First-principles data

When MnIrCoAl intermetallic in P4/nmm is calculated with r2SCAN (remark: another spin order may be lower), the M_tot per f.u. is 4.73 Bohr magnetons.
When Ba4Au2Sn21 intermetallic in Fmm2 is calculated with r2SCAN, the M_tot per f.u. is 0.00 Bohr magnetons.
When RaCu2GeS4 in P3_121 is calculated with HSE06, the M_tot per f.u. is 0.00 Bohr magnetons.
We ran r2SCAN on MnFe4PdNi2 intermetallic in Pmmm (remark: another spin order may be lower) and found that its M_tot per f.u. is 16.95 Bohr magnetons.
When K4Fe3BO8 in Cc is calculated with r2SCAN+U, the M_tot per f.u. is 0.00 Bohr magnetons.
We ran LAK on ThCr2Si2-type BaZn2P2 and found that its M_tot per f.u. is 0.00 Bohr magnetons.
We ran r2SCAN on KNaPb4Bi2Se4S4 in P2/m and found that its M_tot per f.u. is 0.00 Bohr magnetons.
We ran PBE on L10 iron palladium and found that its M_tot per f.u. is 3.33 Bohr magnetons.
We ran r2SCAN on LaTa4O12 in Im-3m (remark: the magnetic order is undecided) and found that its M_tot per f.u. is 0.99 Bohr magnetons.
We ran r2SCAN+rVV10 on SnSiO4 in P2 and found that its M_tot per f.u. is 0.00 Bohr magnetons.
We ran r2SCAN on MnFe2Pt2Co7 intermetallic in Pmm2 (remark: another spin order may be lower) and found that its M_tot per f.u. is 23.11 Bohr magnetons.
When the strontium lanthanum hydride SrLa2H8 in Immm is calculated with HSE06, the M_tot per f.u. is 0.00 Bohr magnetons.
When BaMoAsO6 in P312 is calculated with HSE06 (remark: other calculations of this phase find no net moment), the M_tot per f.u. is 1.00 Bohr magnetons.
When VCd3 in Pm-3m is calculated with SCAN (remark: not the ground state), the M_tot per f.u. is 3.1 Bohr magnetons.
When Cs3NiO2(O2)2 in P1 is calculated with r2SCAN+U (remark: the magnetic order is undecided), the M_tot per f.u. is 0.00 Bohr magnetons.
When KAgBeF5 in C2/c is calculated with r2SCAN, the M_tot per f.u. is 0.00 Bohr magnetons.
We ran r2SCAN on Dy2SiTe in P6_3/mmc (remark: 4f moments left out) and found that its M_tot per f.u. is 0.00 Bohr magnetons.
We ran r2SCAN+rVV10 on the praseodymium platinum silicide Pr2PtSi3 in P6/mmm (remark: 4f moments left out) and found that its M_tot per f.u. is 0.00 Bohr magnetons.
When MgSe (magnesium selenide) in I4/mcm is calculated with r2SCAN, the M_tot per f.u. is 0.00 Bohr magnetons.
We ran r2SCAN on the scandium titanium nitride ScTi3N4 in Cmmm and found that its M_tot per f.u. is 0.00 Bohr magnetons.
When Sr2La2CoTe2O12 in R-3 is calculated with r2SCAN (remark: doubtful: two programs disagree under PBEsol; another spin order may be lower), the M_tot per f.u. is 3.00 Bohr magnetons.
We ran r2SCAN on Li2MgHg intermetallic in F-43m and found that its M_tot per f.u. is 0.00 Bohr magnetons.
We ran PBE on Ca2PtSn intermetallic in Fm-3m and found that its M_tot per f.u. is 0.00 Bohr magnetons.
We ran PBE on MnFeIr2 intermetallic in P4/mmm and found that its M_tot per f.u. is 0.00 Bohr magnetons.